At the r²SCAN level, WNi<sub>3</sub>Zn<sub>2</sub> (P4/mmm, no. 123) shows a frequency of the lowest Γ-point optical mode (negative values denote imaginary frequencies) of 96.35 cm^-1.
At the r²SCAN level, Y<sub>5</sub>MgAu<sub>6</sub> (Immm, no. 71) shows an Y 4d orbital occupancy per atom of 2.2, an occupied Y 4d band center relative to the Fermi level of -2.69 eV, an Au 5d orbital occupancy per atom of 9.6 and an occupied Au 5d band center relative to the Fermi level of -5.02 eV.